Computed values

PBEsol gives W2GeSi3 [Amm2, orthorhombic] a unit-cell volume of 165.1 Å³ and a number of formula units Z of 2.